| compound | symmetry | functional | result |
|---|---|---|---|
| O8 Ru2 Sr1 | R-3, No. 148 | r2SCAN meta-GGA | Sr RMS displacement per axis at 298 K 0.130 Å; Ru RMS displacement per axis at 298 K 0.129 Å; O RMS displacement per axis at 298 K 0.168 Å |
| rock-salt MgS | Fm-3m, No. 225 | r2SCAN meta-GGA | Mg RMS displacement per axis at 298 K 0.094 Å; S RMS displacement per axis at 298 K 0.080 Å |
| Al2 As1 Bi1 | I-42d, No. 122 | r²SCAN+rVV10 | Al RMS displacement per axis at 298 K 0.104 Å; Bi RMS displacement per axis at 298 K 0.100 Å; As RMS displacement per axis at 298 K 0.094 Å |
| Br1 Mo1 S1 | F-43m, No. 216 | r2SCAN meta-GGA | Mo RMS displacement per axis at 298 K 0.070 Å; S RMS displacement per axis at 298 K 0.083 Å; Br RMS displacement per axis at 298 K 0.086 Å |